formula & symmetry & functional & result \\
\hline
Cd3ZnSe2Te2 & Amm2 & HISS & volume of the conventional unit cell 479.5 Å³; number of formula units Z 2 \\
rock-salt RbH & Fm-3m & r2SCAN & volume of the conventional unit cell 216.9 Å³; number of atoms in the cell 8 \\
ordered W0.125Mo0.875N & Cm & revPBE & volume of the conventional unit cell 328.6 Å³; number of atoms in the cell 32 \\
Pd4Se5S3 & R3 & PBEsol & volume of the conventional unit cell (hexagonal axes) 663.1 Å³; number of formula units Z 3 \\
ZrTa2C2 & Immm & r2SCAN & volume of the conventional unit cell (Z = 2) 139.5 Å³ \\
Rb3SrNb4(PO4)8 & Cm & HSE06 & volume of the conventional unit cell 1528 Å³; number of atoms in the cell 96; volume per atom 15.92 Å³ \\
CuSe3Br & Pmna & HSEsol & volume of the conventional unit cell 495.4 Å³; number of formula units Z 4 \\
cobalt cyanamide & P63/mmc & SevenNet-l3i5 (machine-learned potential) & volume of the conventional unit cell (Z = 2) 79.86 Å³ \\
Ta3Ga2 & P4/mbm & r2SCAN & volume of the conventional unit cell (Z = 2) 164.2 Å³ \\
B2 ruthenium monoaluminide & - & HISS+SOC & volume of the conventional unit cell (2 atoms) 26.01 Å³ \\
LuNbO4 & Pban & r2SCAN & volume of the conventional unit cell 140.2 Å³; number of atoms in the cell 12 \\
wurtzite ZnSe & P63mc & PBE+D3(BJ) & volume of the conventional unit cell (4 atoms) 93.17 Å³ \\
SnGeSeS & R3m & r²SCAN+rVV10 & volume of the conventional unit cell (hexagonal axes) 298.3 Å³; number of formula units Z 3 \\
BaGeN2 & I-42d & r2SCAN & volume of the conventional unit cell (16 atoms) 252.6 Å³ \\
CrAl2 & P6/mmm & MACE-MPA-0 (machine-learned potential) & volume of the conventional unit cell 41.37 Å³; number of formula units Z 1 \\
Sr3AlAs3 & Cmce & r2SCAN & volume of the conventional unit cell (56 atoms) 1616 Å³ \\
Ta2WGe2 & P4/mbm & HSE06 & volume of the conventional unit cell (Z = 2) 159.9 Å³ \\
CuAlSSe & I212121 & PBEsol & volume of the conventional unit cell (16 atoms) 315.6 Å³ \\
Pd2NiTe6 & P-31m & PET-OMat-S (machine-learned potential) & volume of the conventional unit cell (9 atoms) 221.4 Å³ \\
Sn4Hg2SeS2Te3 & Pm & HSE06 & volume of the conventional unit cell 363.8 Å³; number of formula units Z 1; volume per atom 30.32 Å³ \\
SnPtO4 & I41md & HSE06 & volume of the conventional unit cell (24 atoms) 272.5 Å³ \\
Ho6SbO12 & R-3 & r2SCAN & volume of the conventional unit cell (hexagonal axes, Z = 3) 759.2 Å³ \\
Ti4Al & Imma & EAM (force field) & volume of the conventional unit cell (20 atoms) 345.3 Å³ \\
NaHSO4 & P21/c & r2SCAN & volume of the conventional unit cell (Z = 4) 324.4 Å³; volume per atom 11.59 Å³ \\
ordered Sr1.5Ca0.5ZnN2 & Amm2 & PET-OMAD-S (machine-learned potential) & volume of the conventional unit cell (20 atoms) 357.3 Å³ \\
Cs3ZnSn4 & Pmmn & r2SCAN & volume of the conventional unit cell (16 atoms) 689.4 Å³ \\
Al4B4N4As3P & P-6m2 & PBE+D3(BJ) & volume of the conventional unit cell (16 atoms) 235.1 Å³ \\
V2Mo3 & Fmmm & r²SCAN+rVV10 & volume of the conventional unit cell 289.4 Å³; number of formula units Z 4 \\
wurtzite gallium(III) phosphide & - & vdW-DF-C09 & volume of the conventional unit cell 82.73 Å³; number of formula units Z 2 \\
NaLiCuPO4 & C2221 & HSE06 & volume of the conventional unit cell 378.2 Å³; number of atoms in the cell 32 \\
TaNb3Ni2C & Fd-3m & PBE & volume of the conventional unit cell 1611 Å³; number of formula units Z 16 \\
NiPdTl12 & I4/mmm & HSE06 & volume of the conventional unit cell (Z = 2) 766.4 Å³; volume per atom 27.37 Å³ \\